Calculated properties

[r2SCAN+U] CeMoBO6 [P21/c]: volume of the unit cell (Z = 4) = 457.6 Å³
[r2SCAN] Th2AgSi3 [Imm2]: volume of the unit cell = 256.7 Å³, number of atoms in the cell = 12
[HSE06] AlCrV2O6 [Ibca]: volume of the unit cell (80 atoms) = 783.2 Å³
[r2SCAN+SOC] Nb2ZnAl3 [P63/mmc]: volume of the unit cell (Z = 2) = 185.1 Å³
[PET-OMat-S (machine-learned potential)] Sn6PdSe2 [P-62m]: volume of the unit cell (9 atoms) = 231.8 Å³
[r2SCAN+rVV10] IrSbPS4Br3 [P-1]: volume of the unit cell (Z = 2) = 550.8 Å³, volume per atom = 27.54 Å³
[PET-OMat-S (machine-learned potential)] In5P3S3 [Pmm2]: volume of the unit cell = 304.2 Å³, number of atoms in the cell = 11, volume per atom = 27.66 Å³
[HSE12] Fe6IrGa [R-3m]: volume of the unit cell (hexagonal axes, 24 atoms) = 316.7 Å³
[PBEsol] B2 HfCo (remark: not the ground state): volume of the unit cell (Z = 1) = 30.54 Å³
[PET-OMat-S (machine-learned potential)] Ru3Co2NiAl6 [Cmmm]: volume of the unit cell = 305.8 Å³, number of formula units Z = 2
[r2SCAN] HfSi2N4 [C2/c]: volume of the unit cell = 1269 Å³, number of atoms in the cell = 112, volume per atom = 11.33 Å³
[r2SCAN] NaMo2O5 [P-1]: volume of the unit cell (Z = 4) = 381.4 Å³
[HSE06] La8Ga15SbO36 [Cm]: volume of the unit cell = 1615 Å³, number of formula units Z = 2, volume per atom = 13.46 Å³
[r2SCAN] K2NbVO6 [Pm]: volume of the unit cell = 124.9 Å³, number of atoms in the cell = 10
[r2SCAN+rVV10] copper aluminium diselenide [P42/m]: volume of the unit cell (Z = 2) = 199.8 Å³
[r2SCAN+rVV10] NiAs-type barium monoxide: volume of the unit cell = 80.89 Å³, number of atoms in the cell = 4, volume per atom = 20.22 Å³
[r2SCAN+U] VWO4 [Cmmm]: volume of the unit cell (Z = 4) = 261.8 Å³
[PBEsol] BaCuPF [P4/nmm]: volume of the unit cell (Z = 2) = 149.4 Å³
[HSE06] Mn2STe [I-42d] (remark: not the ground state): volume of the unit cell = 439.7 Å³, number of formula units Z = 4
[PET-OMat-S (machine-learned potential)] Pd2Co3Si10 [R-3m]: volume of the unit cell (hexagonal axes, Z = 3) = 635.5 Å³, volume per atom = 14.12 Å³
[r2SCAN] RhAuZn2 [P4/mmm]: volume of the unit cell = 57.24 Å³, number of formula units Z = 1
[PBE] baddeleyite-type titania [P21/c]: volume of the unit cell = 119.6 Å³, number of atoms in the cell = 12
[PBEsol] dilithium carbonate [C2/m]: volume of the unit cell = 212.9 Å³, number of formula units Z = 4, volume per atom = 8.870 Å³
[PBE] ordered KTa0.5Nb0.5O3 [P4/mmm]: volume of the unit cell = 130.5 Å³, number of atoms in the cell = 10
[r2SCAN] Sr3Ag2Sn3 [Cmcm]: volume of the unit cell (Z = 4) = 934.7 Å³
[r2SCAN] LuSc2Ga2N5 [R-3m]: volume of the unit cell (hexagonal axes, 30 atoms) = 328.9 Å³
[PBEsol] Nb8Ga [Fmmm]: volume of the unit cell (Z = 4) = 621.3 Å³
[PBEsol] Ag3PO4 [Pnma]: volume of the unit cell (32 atoms) = 437.1 Å³, volume per atom = 13.66 Å³
[r2SCAN] Ba6Si [Cmcm]: volume of the unit cell = 1553 Å³, number of formula units Z = 4
[r2SCAN+rVV10] ordered BaZr0.75Ti0.25B2O6 [R-3c]: volume of the unit cell (hexagonal axes, 240 atoms) = 3046 Å³
[r2SCAN] pyrite-type ruthenium disulphide: volume of the unit cell (12 atoms) = 178.6 Å³
[OFR2] RuGe [Pnma]: volume of the unit cell (Z = 4) = 116.8 Å³